Simulation summary

DFT-r2SCAN gives CaAg2Ge2 [I4/mmm] a high-energy cut-off of the phonon spectrum of 33 meV.
r²SCAN+rVV10 gives Zn3AlSb3 [C2] a formation energy per atom of -0.07 eV/atom.
PET-OMat-S (machine-learned potential) predicts that Nb5C2N3 [P-6m2] has a minimum optical phonon frequency ω_min at the Γ point (imaginary modes negative) of 98.26 cm^-1.
DFT-r2SCAN gives Y6MnSi2S14 [P3] a single-crystal elastic constant C15 of -1.5 GPa.
DFT-HSE06 gives Ca6MgCd3Ga2 [I4mm] a volume per atom of 27.8 Å^3/atom.
DFT-r2SCAN predicts that Li3Y3ZrO8 [C222] has an Y 4d orbital occupancy per atom of 1.3, a centre of gravity of the occupied Y 4d states with respect to the top of the valence band of -2.30 eV, a Zr 4d orbital occupancy per atom of 1.8, a centre of gravity of the occupied Zr 4d states with respect to the top of the valence band of -2.60 eV, an O 2p orbital occupancy per atom of 5.0 and a centre of gravity of the occupied O 2p states with respect to the top of the valence band of -1.67 eV.
DFT-r2SCAN predicts that CuCr5Se8 [F-43m] (T/K = 300) (remark: metallic, and in good metals electrons carry most of the heat; the lattice part leaves out scattering by electrons, so may be too high) has a phonon thermal conductivity of 4.9 W/m-K, a lattice thermal conductivity κ_pure of isotopically pure material of 5.0 W/m-K, a κ_lat (grain size 100 nm) of 3.0 W/m-K, a lattice component of thermal diffusivity of 2.6 mm²/s, a volumetric heat capacity at constant volume of 1.89 MJ/(m³ K) and a heat-capacity-weighted phonon–phonon linewidth in per cent of frequency of 1.0.
DFT-r2SCAN predicts that Sr3CaRu2O9 [P2_1/c] has a single-crystal elastic constant C44 of 71.0 GPa, a single-crystal elastic constant C55 of 70.9 GPa, a single-crystal elastic constant C66 of 76.8 GPa, a single-crystal elastic constant C15 of 3.6 GPa, a single-crystal elastic constant C25 of -17.8 GPa and a single-crystal elastic constant C35 of 10.2 GPa.
DFT-r2SCAN predicts that K2Hf3OF12 [R-3m] has a square root of the c-axis mean-square displacement (MSD) of K at 298 K of 0.159 Å, an rms displacement of K perpendicular to c at 298 K of 0.135 Å, a square root of the c-axis mean-square displacement (MSD) of Hf at 298 K of 0.078 Å, an rms displacement of Hf perpendicular to c at 298 K of 0.063 Å, a square root of the c-axis mean-square displacement (MSD) of O at 298 K of 0.101 Å and an rms displacement of O perpendicular to c at 298 K of 0.067 Å.
DFT-PBEsol gives the antifluorite K2Po (111) surface (9.6 Å thick film) an E_surf of 0.14 J m-2.
r²SCAN+rVV10 with HSE06 band edges gives lithium antimonide (111) grown on ruthenium ditelluride (111) a valence band lineup (film measured from the substrate) of 0.933 eV and a conduction band lineup (film measured from the substrate) of 1.26 eV.
DFT-r2SCAN predicts that CaF2-type PtGa2 (+2% [001] uniaxial strain) (remark: without LO-TO splitting) has a highest optical phonon frequency at Γ of 170 cm^-1.
r²SCAN+rVV10 gives K3Cd2Cl7 [I4/mmm] an E_hull of 49 meV atom⁻¹, a crystal binding energy relative to isolated atoms of 3.07 eV/atom and a mass density of 2.88 g/cm^3.
DFT-r2SCAN gives NbRh2Pt [P4/mmm] a reflectance (λ = 450 nm) of 66 %, a reflectance (λ = 550 nm) of 63 %, a reflectance (λ = 633 nm) of 64 % and a reflectance (λ = 650 nm) of 65 %.
DFT-r2SCAN gives ZrZnIn [C2/m] an In 5p orbital occupancy per atom of 2.7 and an In 5p-band center vs. EF (occupied states) of -2.79 eV.
DFT-r2SCAN predicts that Nb5Pt [Cmmm] has a volume per atom of 17.4 Å^3/atom.
DFT-PBEsol predicts that Mn2FeMoO6 [R3] (remark: doubtful: the run may have ended in a false, metastable or unconverged electronic or spin state) has a magnetization M of 0.98 μ_B/atom.
DFT-PBEsol gives LuAuPd4 [F-43m] a bulk modulus B0 of 165 GPa.
r²SCAN+rVV10 gives Al2GeTe [I-42d] a conduction-band effective mass parallel to the ab plane of 0.33 m_e and an electron effective mass me* along the c direction of 0.56 m_e.
TPSS gives HfZnNiAl [F-43m] a formation energy per atom of -0.42 eV/atom.
DFT-r2SCAN gives Ca2ZnP2 [Cmc2_1] a single-crystal elastic constant C44 of 34.7 GPa, a single-crystal elastic constant C55 of 47.6 GPa and a single-crystal elastic constant C66 of 45.4 GPa.
DFT-r2SCAN predicts that Zr2Pt3 [Cmcm] has an unscreened intraband plasma energy of 3.58 eV, a smallest eigenvalue of the unscreened plasma frequency tensor of 3.40 eV, a lowest plasmon frequency of 12.66 eV, a solar-weighted absorptance of an optically thick sample of 50 %, a daylight transmittance of a 10 nm film of 34 % and a bandwidth of hyperbolic dispersion of 0.00 eV.
r²SCAN shifted to the HSE06 gap predicts that Y3BeCrS7 [P6_3] has a long-wavelength limit of the optical refractive index n∞ of 2.61, an ε∞ of 6.81, a refractive index at a wavelength of 589 nm of 2.89, a Δn(λ → ∞) of 0.062, a refractive-index anisotropy at 589 nm of 0.153 and a photon energy hν at the 1 per micron onset of direct absorption of 2.17 eV.
DFT-HSE06 gives Cu2Fe3Sb(PO4)6 [P1] a computed bandgap of 2.87 eV.